First-principles data

compound, space group, functional, remark, magnetic moment [μB/formula unit]
orthorhombic iron(III) tantalate, "Cmcm, no. 63", SCAN, another spin order may be lower, 5.00
monoclinic PuSc₂Na₃Te₆, "C2/m, no. 12", r2SCAN+rVV10, -, 0.00
tetragonal Cu₅La₄BaO₁₂, "P4/m, no. 83", DFT-r2SCAN, -, 0.00
hexagonal Rh₄Ru₇Li, "P6̄m2, no. 187", DFT-PBEsol, -, 0.00